monoclinic Cu-Au-Zn compound Cu2Au4Zn5 (P2/m, No. 10)
functional: r²SCAN
field gradient Vzz (Cu): 1.52 ×10²¹ V/m²
field gradient's asymmetry (Cu): 0.70
quadrupole coupling size (Cu): 8.09 MHz
highest NQR line (Cu): 4.36 MHz

cubic Sr-Au compound Sr4Au (Pm-3m, No. 221)
functional: r²SCAN
field gradient Vzz (Au): 0.00 ×10²¹ V/m²

tetragonal La2YInN (lanthanum yttrium indium nitride) (P4/mmm, No. 123)
functional: r²SCAN+rVV10
field gradient Vzz (In): -4.14 ×10²¹ V/m²
field gradient's asymmetry (In): 0.00
quadrupole coupling size (In): 77.3 MHz
highest NQR line (In): 12.9 MHz
field gradient Vzz (N): 1.09 ×10²¹ V/m²
field gradient's asymmetry (N): 0.00

hexagonal Sc-Pt-Au compound Sc3Pt2Au3 (P-62m, No. 189)
functional: r²SCAN
field gradient Vzz (Sc): 3.16 ×10²¹ V/m²
field gradient's asymmetry (Sc): 0.23
quadrupole coupling size (Sc): 16.8 MHz
highest NQR line (Sc): 3.58 MHz

TaV2 Laves phase (Fd-3m, No. 227)
functional: r²SCAN
field gradient Vzz (Ta): 0.00 ×10²¹ V/m²
field gradient Vzz (V): 4.35 ×10²¹ V/m²
field gradient's asymmetry (V): 0.00
quadrupole coupling size (V): 5.46 MHz
highest NQR line (V): 1.17 MHz

LaSc3S6 (P21/m)
functional: r²SCAN
field gradient Vzz (La): -4.02 ×10²¹ V/m²
field gradient's asymmetry (La): 0.03
quadrupole coupling size (La): 20.0 MHz
highest NQR line (La): 4.29 MHz

Ag6Zn3Al2 (R-3m)
functional: r²SCAN
field gradient Vzz (Al): -0.56 ×10²¹ V/m²
field gradient's asymmetry (Al): 0.00
quadrupole coupling size (Al): 1.99 MHz
highest NQR line (Al): 0.597 MHz

hexagonal ordered Ta0.25Nb0.75Te2 (P-6m2, No. 187)
functional: r²SCAN+rVV10
field gradient Vzz (Ta): -20.1 ×10²¹ V/m²
field gradient's asymmetry (Ta): 0.00
quadrupole coupling size (Ta): 1541 MHz
highest NQR line (Ta): 330 MHz

orthorhombic Cs2TlCoF6 (cesium thallium cobalt fluoride) (Immm, No. 71)
functional: r²SCAN+U
field gradient Vzz (Cs): 0.73 ×10²¹ V/m²
field gradient's asymmetry (Cs): 0.96
quadrupole coupling size (Cs): 0.061 MHz
highest NQR line (Cs): 0.012 MHz
field gradient Vzz (Tl): -1.87 ×10²¹ V/m²
field gradient's asymmetry (Tl): 0.50

monoclinic CsEuAsS3 (P21/c, No. 14)
functional: r²SCAN+rVV10
field gradient Vzz (Cs): 4.20 ×10²¹ V/m²
field gradient's asymmetry (Cs): 0.87
quadrupole coupling size (Cs): 0.349 MHz
highest NQR line (Cs): 0.069 MHz
field gradient Vzz (Eu): 9.02 ×10²¹ V/m²
field gradient's asymmetry (Eu): 0.63

monoclinic NaCuAlF6 (sodium copper aluminum fluoride) (C2/c, No. 15)
functional: r²SCAN+U
field gradient Vzz (Na): 0.54 ×10²¹ V/m²
field gradient's asymmetry (Na): 0.46
quadrupole coupling size (Na): 1.37 MHz
highest NQR line (Na): 0.707 MHz
field gradient Vzz (Cu): 30.2 ×10²¹ V/m²
field gradient's asymmetry (Cu): 0.08

La6Co2Ru (C2/m)
functional: r²SCAN
field gradient Vzz (Co): -9.10 ×10²¹ V/m²
field gradient's asymmetry (Co): 0.34
quadrupole coupling size (Co): 92.4 MHz
highest NQR line (Co): 19.6 MHz
field gradient Vzz (Ru): -4.60 ×10²¹ V/m²
field gradient's asymmetry (Ru): 0.28

Sr2CaMoO6 (C2/m)
functional: r²SCAN
field gradient Vzz (Sr): -5.02 ×10²¹ V/m²
field gradient's asymmetry (Sr): 0.63
quadrupole coupling size (Sr): 37.0 MHz
highest NQR line (Sr): 5.96 MHz
field gradient Vzz (Ca): -1.41 ×10²¹ V/m²
field gradient's asymmetry (Ca): 0.07

rhombohedral barium hexaselenohypodiphosphate (Ba2P2Se6) (R-3, No. 148)
functional: r²SCAN+rVV10
field gradient Vzz (Ba): 7.22 ×10²¹ V/m²
field gradient's asymmetry (Ba): 0.00
quadrupole coupling size (Ba): 41.2 MHz
highest NQR line (Ba): 20.6 MHz
field gradient Vzz (P): -0.73 ×10²¹ V/m²
field gradient's asymmetry (P): 0.00

orthorhombic Sr-Mg-In compound Sr2Mg3In4 (Cmce, No. 64)
functional: r²SCAN
field gradient Vzz (Sr): 2.22 ×10²¹ V/m²
field gradient's asymmetry (Sr): 0.38
quadrupole coupling size (Sr): 16.4 MHz
highest NQR line (Sr): 2.69 MHz

tetragonal Li2PbGeS4 (I-42m, No. 121)
functional: r²SCAN
field gradient Vzz (Ge): -0.022 ×10²¹ V/m²
field gradient's asymmetry (Ge): 0.00
quadrupole coupling size (Ge): 0.105 MHz
highest NQR line (Ge): 0.017 MHz
field gradient Vzz (S): 13.1 ×10²¹ V/m²
field gradient's asymmetry (S): 0.51